Simulation summary

- Sc₃ZrN₄ [Cmmm]: r2SCAN meta-GGA magnetic moment 0.00 μB per formula unit
- AuBe5-type ZrNi₅ [F4̄3m]: DFT (PBE) magnetic moment 0.59 μB per formula unit
- Au₂Zn₃ [Fdd2]: r²SCAN+rVV10 magnetic moment 0.00 μB per formula unit
- Zr2TiC2 [C2/m]: r2SCAN meta-GGA magnetic moment 0.00 μB per formula unit
- FeScO₂Br₂ [Pmm2]: r²SCAN+U+rVV10 magnetic moment 0.00 μB per formula unit
- Mg₃ZrAg₂ [P4/mmm]: r2SCAN meta-GGA magnetic moment 0.00 μB per formula unit
- Ta₂CrC₃ [Immm]: DFT (PBE) (remark: another spin order may be lower) magnetic moment 2.23 μB per formula unit
- BaUTe₄ [C2/m]: r2SCAN meta-GGA (remark: doubtful) magnetic moment 2.21 μB per formula unit
- CoNiCu [Imm2]: r2SCAN meta-GGA (remark: another spin order may be lower) magnetic moment 2.63 μB per formula unit
- Ta₃Co₈Al [R3m]: TPSS (remark: another spin order may be lower) magnetic moment 3.77 μB per formula unit
- SrCe₂O₄ [Pnma]: r²SCAN+U magnetic moment 2.00 μB per formula unit
- NiFe₂ [Fm3̄m]: RPBE (remark: another spin order may be lower) magnetic moment 6.61 μB per formula unit
- Y₄As₂Se₃ [P6₃/mmc]: r²SCAN+rVV10 magnetic moment 0.00 μB per formula unit
- Pt₂Ni₃ [C2/m]: vdW-DF-cx (remark: another spin order may be lower) magnetic moment 2.78 μB per formula unit
- Hf₂WTiO₈ [Pm]: DFT (PBEsol) (remark: another spin order may be lower) magnetic moment 0.73 μB per formula unit
- TiV [P4/nmm]: DFT (PBE) magnetic moment 0.00 μB per formula unit